DFT results

Compound  Symmetry  System  Method  Remark  Formation energy E_f [eV]
tetragonal Au5SiSb  P4/mmm, No. 123  neutral antisite gold on the silicon sublattice (Au_Si), 28-site supercell, all Δμ = 0 relative to the elemental phases  HSE06  doubtful: it includes the strain energy of another functional's geometry  0.47
tetragonal CaLa9Y2  P4/mmm, No. 123  neutral native yttrium interstitial (Y_i), 24-site supercell, all Δμ = 0 relative to the elemental phases  r2SCAN  -  0.98
Hf3TaRu4  P4/mmm  neutral Ta vacancy, 32-atom cell, from the pure elements  PET-OMAD-S (machine-learned potential)  -  2.02
orthorhombic Hf2Zn3In  Fmmm, No. 69  neutral antisite hafnium on the indium sublattice (Hf_In), 36-site supercell, all Δμ = 0 relative to the elemental phases  r2SCAN+rVV10+SOC  doubtful: it includes the strain energy of another functional's geometry  1.50
trigonal Sr2Au3Ga6  P31m, No. 157  neutral gallium-site vacancy (V_Ga) (4-fold site), 33-site supercell, all Δμ = 0 relative to the elemental phases  r2SCAN  -  1.16
rhombohedral Pd7Ag6  R-3m, No. 166  neutral silver-site vacancy (V_Ag) (16-fold site), supercell of 52 atoms, under palladium-rich conditions  r2SCAN+SOC  doubtful: it includes the strain energy of another functional's geometry  1.56
tetragonal ordered CsCl0.75Br0.25  I4/mmm, No. 139  neutral antisite chlorine on the bromine sublattice (Cl_Br), 32-site supercell, all Δμ = 0 relative to the elemental phases  LDA  doubtful: it includes the strain energy of another functional's geometry  -0.22
orthorhombic Ti3C2N  Immm, No. 71  neutral carbon-site vacancy (V_C), C-rich chemical potentials  r2SCAN  -  0.84
Hf4S5Te3  Pm  neutral S vacancy (site 1 of 5), 24-atom cell, from the pure elements  r2SCAN+rVV10  doubtful: it includes the strain energy of another functional's geometry  4.62
FrY2F7  Cmmm  neutral F vacancy (site 1 of 3), 30-atom cell, from the pure elements  HSE06  -  6.73
orthorhombic ordered MoS1.5Te0.5  Pmc21, No. 26  neutral sulfur-site vacancy (V_S) (site 3 of 3), 24-site supercell, all Δμ = 0 relative to the elemental phases  rVV10  -  3.08
monoclinic ordered Sn0.1875Si0.8125  Cm, No. 8  neutral silicon-site vacancy (V_Si) (site 6 of 13), supercell of 48 atoms, under silicon-rich conditions  optPBE-vdW  doubtful: it includes the strain energy of another functional's geometry  0.54